Calculated properties

| crystal | symmetry | functional | remark | result |
|---|---|---|---|---|
| inverse spinel Fe2O4Ti | No. 74 | BLYP | - | magnetic moment 0.1 μB/formula unit |
| FePt2 | I41/amd | PBEsol+SOC | - | net moment m per formula unit 3.54 μB |
| C2Pt2Ti3 | No. 186 | r²SCAN | - | magnetic moment 0.00 μB per formula unit |
| MnS2 | Fmm2 | HSE06+D3(BJ) | another spin order may be lower | total magnetic moment per formula unit 3.00 μB |
| Np4S3O | Pm-3m | r²SCAN | another spin order may be lower | total magnetic moment per formula unit 17.30 μB |
| As6Mn2NiO24V3 | No. 146 | r²SCAN+U | - | total spin moment 3.00 μB per formula unit |
| Fe4N3 | No. 221 | r²SCAN | - | net moment 12.73 μB/formula unit |
| ilmenite-type KO3Sb | - | HSE06+D3 | - | total spin moment 0.00 μB/formula unit |
| O5PbSe2 | No. 14 | r²SCAN+rVV10 | - | total spin moment 0.00 μB per formula unit |
| Ir2O9Sr3 | No. 166 | r²SCAN | - | magnetic moment 0.00 μB per formula unit |
| AgWO4 | P2/c | r²SCAN | - | net magnetic moment 0.00 μB/formula unit |
| AlCoF6 | No. 148 | LDA | another spin order may be lower | total magnetization 4.0 μB per formula unit |
| wurtzite LiF | P63mc | r²SCAN | - | net moment m per formula unit 0.00 μB |
| CsTaBr6 | R-3 | r²SCAN+rVV10 | - | net moment m per formula unit 0.00 μB |
| FeGeSc | No. 189 | AM05 | other calculations of this phase find no net moment | total spin moment 1.76 μB/formula unit |
| NW | No. 186 | r²SCAN | - | net magnetic moment 0.00 μB per formula unit |
| GeS | No. 63 | optB86b-vdW | - | total magnetic moment per formula unit 0.00 μB |
| H2MgO4Sn | No. 1 | r²SCAN+rVV10 | - | net moment 0.00 μB/formula unit |
| CuNi9V2 | No. 123 | r²SCAN | - | magnetic moment 0.47 μB per formula unit |
| F12O6RhTa3Y2 | No. 147 | r²SCAN+rVV10 | - | total magnetic moment 0.00 μB/formula unit |
| FeNi3 | No. 139 | HSE06 | - | net moment per formula unit 5.65 μB |
| Mg5Sb4Zn | No. 6 | r²SCAN | - | total spin moment per formula unit 0.00 μB |
| F6FeMnSn | No. 5 | HSE06 | another spin order may be lower | total magnetic moment 9.0 μB/formula unit |
| Cu2In2MgS5 | No. 20 | r²SCAN | - | magnetic moment 0.00 μB/formula unit |